Computed values

crystal & symmetry & functional & result \\
\hline
NbRh3Al2 & P4/mmm & r2SCAN & unit cell volume (6 atoms) 84.06 Å³ \\
ordered AuTe0.5S0.5 & #36 & PBEsol & cell volume (16 atoms) 379.2 Å³ \\
CdCu2GeTe4 & #121 & PET-OMAD-S (machine-learned potential) & unit cell volume (16 atoms) 450.2 Å³ \\
LiBeP & P4/nmm & PBE & cell volume (6 atoms) 78.00 Å³; volume per atom 13.00 Å³ \\
defect chalcopyrite CdGa2Se4 & - & r2SCAN & volume of the unit cell 365.4 Å³; number of formula units Z 2 \\
Ge2Y & #141 & HSE06 & unit cell volume 259.5 Å³; number of atoms in the cell 12 \\
A15 GaMo3 & - & PET-MAD-S 1.6 (machine-learned potential) & cell volume V 121.0 Å³; number of formula units Z 2 \\
CsCr2ThO8 & P-1 & r2SCAN+U & unit cell volume 500.6 Å³; number of formula units Z 2 \\
Ti3Ir3GeSi2 & P-62m & r2SCAN+rVV10 & unit cell volume 132.5 Å³; number of atoms in the cell 9 \\
BaN3W & #12 & PET-OMat-S (machine-learned potential) & conventional cell volume (20 atoms) 346.3 Å³; volume per atom 17.31 Å³ \\
GeSi4C2 & R3m & r2SCAN & unit cell volume (hexagonal axes, Z = 6) 603.8 Å³ \\
ilmenite CdO3Sn & #148 & PBE+D3(BJ) & volume of the conventional unit cell (hexagonal axes, Z = 6) 397.1 Å³ \\
Hg3Pt5 & #123 & r2SCAN & cell volume 135.8 Å³; number of atoms in the cell 8 \\
Ag6HfZr & #25 & r2SCAN & volume of the unit cell 144.7 Å³; number of formula units Z 1 \\
MgCdZnCuO4 & Pm & PBEsol & conventional cell volume 101.0 Å³; number of atoms in the cell 8 \\
YIn3AlN5 & R3m & HSE06 & volume of the conventional unit cell (hexagonal axes) 448.9 Å³; number of atoms in the cell 30 \\